First-principles data

DFT (r2SCAN) run on In3Ga5Sb8 (R3m) finished: unit-cell volume (hexagonal axes) = 1499 Å³, number of formula units Z = 3
DFT (PBEsol) run on wurtzite BeO (#186) finished: conventional cell volume = 27.52 Å³, number of atoms in the cell = 4